Calculated properties

Calculations on Cd1 Hg4 Mg1 Te6 (space group P3m1, no. 156) with HSE yield a calculated band gap of 0.42 eV. Calculations on Ag3 Al1 Sc4 (space group P4/mmm, no. 123) with r²SCAN yield a mean energy of a set of vacancies of 1.34 eV. With HSE, we obtain for K1 O9 U3 (space group Cmmm, no. 65) a sizes of the largest moments within atomic spheres (U) of 0.88 μB. With r²SCAN, we obtain for Mn8 Zn1 Zr3 (space group P3m1, no. 156) a bulk modulus of 77 GPa. With r²SCAN, we obtain for Sc3Ni2Sn4 (space group C2/m) an electrons per atom (filled shells, Sc 3d) of 1.9, a band centre from the Fermi level (filled shells, Sc 3d) of -1.87 eV, an electrons per atom (filled shells, Ni 3d) of 8.9, a band centre from the Fermi level (filled shells, Ni 3d) of -1.95 eV, an electrons per atom (filled shells, Sn 5s) of 1.4 and a band centre from the Fermi level (filled shells, Sn 5s) of -7.85 eV. Calculations on interstitial W in Bi2W2O9 (space group Pbcn) with HSE (remark: further charges may be stable) yield a transition level above valence band (+6/+5) of 1.84 eV, a transition level below conduction band (+6/+5) of 1.73 eV, a transition level above valence band (+5/+4) of 1.98 eV, a transition level below conduction band (+5/+4) of 1.59 eV, a transition level above valence band (+4/+2) of 2.59 eV and a transition level below conduction band (+4/+2) of 0.98 eV. Calculations on Cr1 Ga2 S4 (space group P-1, no. 2) (at 600 K) with r2SCAN+rVV10 yield a lattice thermal conductivity within one 100 nm grain (a) of 5.1 W/(m K), a lattice thermal conductivity within one 100 nm grain (b) of 4.0 W/(m K) and a lattice thermal conductivity within one 100 nm grain (c) of 0.57 W/(m K). Calculations on MgMnF5 (space group P-1) with r2SCAN+U shifted to the HSE06 gap yield a refractive index at 589 nm (at 48° from c) of 1.42, a refractive index at 589 nm (at 51° from a) of 1.51 and a refractive index at 589 nm (at 44° from a) of 1.52. With r²SCAN, we obtain for Al1 Cr1 Rh6 (space group P4/mmm, no. 123) a states at the Fermi level of 0.81 per eV per atom. Calculations on Ag4 Rh2 Sr9 (space group P-1, no. 2) with r²SCAN yield a volume of 33.1 Å³/atom. With r²SCAN, we obtain for the Mössbauer hyperfine parameters of 189Os in Cd3 Na3 O8 Os1 (space group R-3m, no. 166) an isomer shift against a source of ¹⁸⁹Ir (Os) of -1.70 mm/s. Calculations on Mg on In's site in CdIn4P4Se (space group R3m) (site 3a at 0 0 0.59) with r2SCAN+rVV10 with HSE06 band edges yield a transition level above valence band (0/-1) of 0.06 eV and a transition level below conduction band (0/-1) of 1.19 eV. Calculations on Ba6 P1 Zn2 (space group P2_1/c, no. 14) with r²SCAN yield a volume of 47.2 Å³/atom. Calculations on Co1 P1 Sb1 (space group Pbca, no. 61) with r²SCAN yield a quadrupole coupling size (Sb) of 129 MHz, a highest NQR line (Sb) of 37.0 MHz, a field gradient Vzz (P) of -6.87 ×10²¹ V/m² and a field gradient's asymmetry (P) of 0.38. Calculations on Mg3As2 (space group Ia-3) with r²SCAN yield an electron Frohlich coupling of 0.599, an electron polaron binding of 23 meV, an electron polaron mass of 0.35 m_e, a hole Frohlich coupling of 1.15, a hole polaron binding of 44 meV and a hole polaron mass of 1.7 m_e. With GGA-PBEsol, we obtain for Ca2 F2 O1 (space group P-3m1, no. 164) a bulk modulus of 91 GPa. With r2SCAN+U, we obtain for Ba2Cu2AlF11 (space group P32) an energy above hull of 0.0 meV/atom and a density of 4.89 g/cm³. With r²SCAN, we obtain for Ga1 Ge1 La1 Zn2 (space group Imm2, no. 44) a shear modulus of 41.3 GPa, a Young's modulus of 105 GPa, a Poisson ratio of 0.28, a density of 6.98 g/cm³, a hydrostatic bulk modulus of 78.3 GPa and a universal anisotropy index of 0.13. Calculations on Cu2 Mo2 O7 (space group P-1, no. 2) with GGA-PBEsol yield a bulk modulus of 61 GPa. Calculations on RuCo8 (space group I4/mmm) (on the lattice of RuIr8) with PBEsol+DMFT yield a largest lasting moment of a d shell in the paramagnet of 1.596 μB and a largest instantaneous moment of a d shell of 1.895 μB. With r²SCAN, we obtain for Ir1 Mg1 O4 (space group P2_1/c, no. 14) an energy of formation of -1.46 eV/atom. With r2SCAN0, we obtain for CsPr2LuI2O12 (space group P-3) a volume of 16.3 Å³/atom. With GGA-PBEsol, we obtain for As3 Ga5 P1 Sb1 (space group R3m, no. 160) (+2.25% uniaxial strain along [11-20]) an energy relative to the unstrained cell of 3.217 meV/atom and a uniaxial stress, positive in tension of 2.109 GPa. Calculations on Cr2P4O13 (space group P21/c) with r2SCAN+U yield an other spins edge below the valence band top of 0.88 eV and an other spins edge above the conduction band bottom of 0.94 eV. Calculations on H6 K2 Rb1 Rh1 (space group Fm-3m, no. 225) with r²SCAN yield a highest NQR line (H) of 0.064 MHz. Calculations on Ba3Te2S (space group Immm) with r2SCAN+rVV10 and r2SCAN yield a hole Frohlich coupling of 2.55, a hole polaron binding of 51 meV, a hole polaron mass of 0.92 m_e and a mean longitudinal polar phonon of 19 meV. With r²SCAN, we obtain for B1 Si1 V1 (space group Cmcm, no. 63) (spin-orbit: if heavy) a phonon-limited resistivity at 300 K along the best direction in r2SCAN, with any correction for spin-orbit coupling of 9.24 μΩ cm, a ratio of the highest to the lowest resistivity by direction in r2SCAN, with any correction for spin-orbit coupling of 2.05, a phonon-limited resistivity at 77 K by Ziman's formula in r2SCAN, with any correction for spin-orbit coupling of 0.49 μΩ cm, a rise of the phonon-limited resistivity with temperature at 300 K in r2SCAN, with any correction for spin-orbit coupling of 0.492 % per K, a Drude lifetime of the electrons at 300 K in r2SCAN, with any correction for spin-orbit coupling of 40.1 fs and a plasma energy in r2SCAN, with any correction for spin-orbit coupling of 3.10 eV. Calculations on Ge1 S2 (space group I-42d, no. 122) with HSE yield a calculated least direct gap of 3.88 eV, a calculated band gap with spin-orbit coupling of 3.78 eV, a density of 3.07 g/cm³ and an energy above competing phases of 29 meV/atom. Measurements on Ge1 S2 (amorphous) find an optical gap of 3.15 eV. Measurements on Ge1 S2 (orthorhombic, Fdd2) find a density of 3.01 g/cm³ (298 K). With r²SCAN, we obtain for In1 Nb1 O3 (space group R3m, no. 160) a lowest optical phonon at the zone centre (negative if imaginary) of 85.74 cm⁻¹. Calculations on Ca1 Cl9 Mn2 Tl3 (space group P-3m1, no. 164) with r2SCAN+U+rVV10 yield an energy above hull of 31 meV/atom, a density of 4.53 g/cm³ and a formation energy with spin-orbit coupling of -1.624 eV/atom. Calculations on Ba2Cu2HfS5 (space group C2/m) with r2SCAN + spin-orbit coupling (remark: The undoped crystal's own electrons and holes change the coefficient by 10 μV/K or more up to 10¹⁹ per cm³ at 600 K and up to 10²⁰ at 900 K, and the second set's often at heavier doping and lower temperature too. Those values, of which some even have their sign reversed, hang on the gap, and on giving electrons and holes the same relaxation time. r2SCAN usually makes a gap too narrow. HSE06 gives these bands a gap of 1.07 eV) yield a undoped carriers of each sign (300 K) of 6.5e+15 per cm³, a undoped carriers of each sign (600 K) of 1.2e+18 per cm³ and a undoped carriers of each sign (900 K) of 1e+19 per cm³. With r²SCAN, we obtain for O2 S1 Sc1 Y1 (space group P4mm, no. 99) a mean on site force constant (Y) of 190 N/m, a mean on site force constant (Sc) of 278 N/m, a mean on site force constant (O) of 205 N/m and a mean on site force constant (S) of 95 N/m.